{"compound": "K₃SeF₇", "space_group": "P4/mbm", "method": "r2SCAN meta-GGA", "V/N [Å3/atom]": 16.3}
{"compound": "CaMn₂Bi₂", "space_group": "P2₁/m", "method": "r2SCAN meta-GGA", "remark": "not the ground state", "cell length a [Å]": 7.692, "unit cell dimension b [Å]": 4.211, "c [Å]": 8.127, "crystallographic density D_x [g/cm3]": 7.219, "mean NN distance [Å]": 2.938, "β (conventional cell) [deg]": 96.98}
{"compound": "Zr₄InC₂S", "space_group": "P-6m2", "method": "r2SCAN meta-GGA", "absorptive part of the interband relative permittivity at 3 eV": 12, "absorptive part of the interband relative permittivity at 5 eV": 10}
{"compound": "monoclinic As₂Te₃(201)/orthorhombic Sc₂S₃(001)", "method": "r2SCAN+rVV10 with HSE06 band edges", "valence band offset of As₂Te₃ with respect to Sc₂S₃ [eV]": 0.62, "conduction band offset of As₂Te₃ with respect to Sc₂S₃ [eV]": -0.65}
{"compound": "NbFe₆Ge₆", "space_group": "P6/mmm", "method": "r2SCAN+DMFT at 600 K with a fixed double counting, paramagnetic, with an assumed rate for phonons", "DMFT resistivity at 600 K [μΩ·cm]": 129}
{"compound": "C₈H₆F₃NO", "space_group": "P-1", "method": "r2SCAN+rVV10", "E_hull [meV per atom]": 241, "cohesive energy of the solid [eV per atom]": 5.07, "crystallographic density D_x [g/cm3]": 1.75}
{"compound": "AgRhPuO₆", "space_group": "C2/c", "method": "r2SCAN meta-GGA", "density of states at the Fermi energy [per eV per atom]": 0.34}
{"compound": "VNi₄Pt₃", "space_group": "I4/mmm", "method": "r2SCAN meta-GGA", "plasma energy ħω_p [eV]": 4.02, "r.m.s. Fermi speed [×10⁵ m/s]": 3.22, "ρ_0λ product [×10⁻¹⁶ Ω m²]": 11.4, "minimum plasma frequency [eV]": 3.43, "max. plasma freq. [eV]": 4.29, "ρ × λ (best axis) [×10⁻¹⁶ Ω m²]": 10.3}